Calculated properties

ZnCoO$_{3}$ [#15], 300 K
functional: r2SCAN+U
κ$_{ph}$ ∥ a: 7.4 W/m-K
phonon thermal conductivity along b: 12 W/m-K
c-axis lattice thermal conductivity: 14 W/m-K

TaNiS$_{5}$ [#63], 300 K
functional: r2SCAN+rVV10
remark: metallic, and in good metals electrons carry most of the heat; the lattice part leaves out scattering by electrons, so may be too high
κ$_{ph}$ ∥ a: 24 W/m-K
phonon thermal conductivity along b: 2.6 W/m-K
c-axis lattice thermal conductivity: 11 W/m-K